Simulation summary

According to r²SCAN, CaYIr2Ga [Imm2] has a hull distance of 3 meV/atom, an atomisation energy per atom of 5.45 eV atom⁻¹, a Fermi-level density of states of 0.55 per eV per atom, a band value of the electronic specific heat coefficient of 6.45 mJ/(mol K²), a density ρ of 9.61 g/cm^3 and a formation energy per atom including spin-orbit coupling of -0.775 eV atom⁻¹. At the r²SCAN level, Pd2PtZn2 [Cmmm] shows a hull distance of 90 meV/atom, an atomisation energy per atom of 3.82 eV atom⁻¹, a Fermi-level density of states of 0.25 per eV per atom, a band value of the electronic specific heat coefficient of 2.95 mJ/(mol K²), a density ρ of 12.18 g/cm^3 and a formation energy per atom including spin-orbit coupling of -0.435 eV atom⁻¹. According to r²SCAN, CaNi2Zn10 [Fmmm] has a hull distance of 47 meV/atom, an atomisation energy per atom of 2.21 eV atom⁻¹, a Fermi-level density of states of 0.37 per eV per atom, a band value of the electronic specific heat coefficient of 11.4 mJ/(mol K²) and a density ρ of 7.09 g/cm^3. At the r²SCAN+rVV10 level, Y2Te [Pnma] shows a hull distance of 48 meV/atom, an atomisation energy per atom of 4.75 eV atom⁻¹, a Fermi-level density of states of 0.70 per eV per atom, a band value of the electronic specific heat coefficient of 4.95 mJ/(mol K²), a density ρ of 5.89 g/cm^3 and a formation energy per atom including spin-orbit coupling of -1.018 eV atom⁻¹. According to r²SCAN, Rh5IrPt6 [Immm] has a hull distance of 36 meV/atom, an atomisation energy per atom of 5.70 eV atom⁻¹, a Fermi-level density of states of 1.55 per eV per atom, a band value of the electronic specific heat coefficient of 43.9 mJ/(mol K²), a density ρ of 17.88 g/cm^3 and a formation energy per atom including spin-orbit coupling of -0.012 eV atom⁻¹. According to r²SCAN, CaHf4Rh5 [P4/mmm] has a hull distance of 23 meV/atom, an atomisation energy per atom of 6.33 eV atom⁻¹, a Fermi-level density of states of 0.62 per eV per atom, a band value of the electronic specific heat coefficient of 14.6 mJ/(mol K²), a density ρ of 11.69 g/cm^3 and a formation energy per atom including spin-orbit coupling of -0.866 eV atom⁻¹. According to r²SCAN, YMn2Ge2 [I4/mmm] has a hull distance of 0.0 meV/atom, an atomisation energy per atom of 4.26 eV atom⁻¹, a Fermi-level density of states of 0.48 per eV per atom, a band value of the electronic specific heat coefficient of 5.70 mJ/(mol K²) and a density ρ of 6.31 g/cm^3. In the lab, it shows a density of 6.63 g/cm³ (ThCr2Si2 type, powder, 293 K, from lattice constants, neutron diffraction). At the r²SCAN level, Mn3Ga [Fm-3m] shows a hull distance of 15 meV/atom, an atomisation energy per atom of 3.29 eV atom⁻¹, a Fermi-level density of states of 0.58 per eV per atom, a band value of the electronic specific heat coefficient of 5.44 mJ/(mol K²) and a density ρ of 6.67 g/cm^3. In the lab, Mn3Ga (tetragonal DO22, I4/mmm) shows a Sommerfeld coefficient of 19 mJ/(mol K²) (polycrystal, fit below 5 K, low-temperature specific heat). In the lab, Mn3Ga (tetragonal, I4/mmm) shows a density of 7184 kg/m³ (300 K, from X-ray cell). At the r²SCAN level, La2AuIn7 [P4mm] shows a hull distance of 63 meV/atom, an atomisation energy per atom of 3.31 eV atom⁻¹, a Fermi-level density of states of 0.28 per eV per atom, a band value of the electronic specific heat coefficient of 6.6 mJ/(mol K²), a density ρ of 7.96 g/cm^3 and a formation energy per atom including spin-orbit coupling of -0.509 eV atom⁻¹. According to r²SCAN, Sr2Cu3AuGe4 [P-4m2] has a hull distance of 53 meV/atom, an atomisation energy per atom of 3.81 eV atom⁻¹, a Fermi-level density of states of 0.38 per eV per atom, a band value of the electronic specific heat coefficient of 9.1 mJ/(mol K²), a density ρ of 7.41 g/cm^3 and a formation energy per atom including spin-orbit coupling of -0.396 eV atom⁻¹. According to r²SCAN+rVV10, Ba2YSb2 [Ibam] has a hull distance of 113 meV/atom, an atomisation energy per atom of 4.03 eV atom⁻¹, a Fermi-level density of states of 0.40 per eV per atom, a band value of the electronic specific heat coefficient of 4.75 mJ/(mol K²), a density ρ of 4.94 g/cm^3 and a formation energy per atom including spin-orbit coupling of -1.156 eV atom⁻¹. According to r²SCAN, Ti4Ta2Nb2W [P-1] has a hull distance of 54 meV/atom, an atomisation energy per atom of 6.14 eV atom⁻¹, a Fermi-level density of states of 1.36 per eV per atom, a band value of the electronic specific heat coefficient of 28.89 mJ/(mol K²), a density ρ of 9.82 g/cm^3 and a formation energy per atom including spin-orbit coupling of 0.030 eV atom⁻¹. At the r²SCAN level, LaCu2Au [Cmcm] shows a hull distance of 63 meV/atom, an atomisation energy per atom of 4.18 eV atom⁻¹, a Fermi-level density of states of 0.49 per eV per atom, a band value of the electronic specific heat coefficient of 4.64 mJ/(mol K²), a density ρ of 9.97 g/cm^3 and a formation energy per atom including spin-orbit coupling of -0.407 eV atom⁻¹. At the r²SCAN level, VPd3Pt2 [Cmmm] shows a hull distance of 27 meV/atom, an atomisation energy per atom of 5.02 eV atom⁻¹, a Fermi-level density of states of 1.01 per eV per atom, a band value of the electronic specific heat coefficient of 14.22 mJ/(mol K²), a density ρ of 14.26 g/cm^3 and a formation energy per atom including spin-orbit coupling of -0.288 eV atom⁻¹. At the r²SCAN level, Cr3S4 [P63/m] shows a hull distance of 60 meV/atom, an atomisation energy per atom of 4.14 eV atom⁻¹, a Fermi-level density of states of 0.45 per eV per atom, a band value of the electronic specific heat coefficient of 7.49 mJ/(mol K²) and a density ρ of 3.65 g/cm^3. In the lab, Cr3S4 (C2/m) shows a density of 4.16 g/cm³. At the r²SCAN level, Sr3Pd2Ge3 [Cmcm] shows a hull distance of 101 meV/atom, an atomisation energy per atom of 3.83 eV atom⁻¹, a Fermi-level density of states of 0.70 per eV per atom, a band value of the electronic specific heat coefficient of 13.20 mJ/(mol K²) and a density ρ of 5.92 g/cm^3.